Calculated properties

Formula; Symmetry; Theory; Bulk modulus [GPa]; measured
Sc₅Ru₃; #193; DFT (PBEsol); 107; -
Nb₃AsTe₃; #176; DFT (r2SCAN); 72; -
ZnSnWO₆; #163; DFT (r2SCAN); 201; -
ZrAg5Ga; P4/mmm; SevenNet-0 (machine-learned potential); 85; -
Zr₂GaTe; #63; r2SCAN+rVV10; 66; -
VMn₃Pd₁₂; #123; SevenNet-0 (machine-learned potential); 115; -
Ge; Ia-3; DFT (r2SCAN); 67; Ge (phase not stated): bulk modulus = 76.8 GPa (single crystal, 73 K, from single-crystal stiffnesses)
Sc3CuO; Cmcm; DFT (r2SCAN); 107; -
ScZr₂N₂; #71; DFT (r2SCAN); 163; -
Mg₂PN₃; #36; PET-OMAD-S (machine-learned potential); 153; -
Zn₂InAlAs₂S₂; #4; DFT (r2SCAN); 68; -
Rh₇Ir; #225; DFT (r2SCAN); 295; -
V3ZnCu; I4mm; PET-OMat-S (machine-learned potential); 147; -
La₂ZnSn; #225; DFT (r2SCAN); 54; -
Bi2Cu2O2SeS; P4mm; DFT (r2SCAN); 88; -
Rb₂Li₂GeO₄; #2; r2SCAN+rVV10; 52; -
COSe; #160; rVV10; 9; -
Hf₂PtAl₃; #166; DFT (r2SCAN); 155; -
BaCo₂Ga₅; #71; SevenNet-l3i5 (machine-learned potential); 56; -
Co2ScSnO6; R3; r2SCAN+U; 186; -
Ti₂VO₅; #15; DFT (r2SCAN); 197; -
Tl₂SnAs₂O₆; #164; r2SCAN+rVV10; 52; -
Hf2N2S; P-3m1; DFT (r2SCAN); 178; -
Zr3CoNiRhAl3; P-6; DFT (r2SCAN); 148; -